Calculated properties

Crystal & Symmetry & System & Method & Remark & Result \\
\hline
Pb2SbI & R-3m & interstitial O & a hydrogen-like model (on r2SCAN+rVV10's band mass) & a hydrogen-like estimate & acceptor transition level relative to the valence band maximum 0.00 eV; depth ΔE of the deepest defect level from the closer of E_c and E_v 0.00 eV \\
hexagonal calcium zinc oxysulfide (CaZnOS) & #186 & calcium-site thallium & r2SCAN, against HSE06's band edges & - & acceptor transition level relative to the valence band maximum 1.89 eV; depth ΔE of the deepest defect level from the closer of E_c and E_v 1.89 eV; defect emission peak energy 1.38 eV; classical carrier capture barrier ΔE_b 0.62 eV \\
monoclinic Al7 N8 Y1 & #8 & yttrium-site strontium & r2SCAN, against HSE06's band edges & - & acceptor transition level relative to the valence band maximum 1.67 eV; depth ΔE of the deepest defect level from the closer of E_c and E_v 1.67 eV; defect emission peak energy 2.12 eV; classical carrier capture barrier ΔE_b 1.53 eV \\
monoclinic Al1 Br2 Cl4 Rh1 & #15 & aluminum-site beryllium & r2SCAN+rVV10, against HSE06's band edges & - & acceptor transition level relative to the valence band maximum 1.19 eV; depth ΔE of the deepest defect level from the closer of E_c and E_v 1.19 eV \\